Calculated properties

DFT (r2SCAN) gives BeLa2O4 (I4/mmm) a cell volume of 170.9 Å³ and a number of atoms in the cell of 14.
hybrid DFT (HSE06) predicts that NbAlCa2O6 (P2_1/c) has a unit-cell volume of 220.4 Å³ and a number of atoms in the cell of 20.